DFT results

Formula; Symmetry; Functional; Conventional cell volume [Å³]; Number of formula units Z
AuCu2Sb; F-43m, no. 216; DFT (r2SCAN); 267.1; 4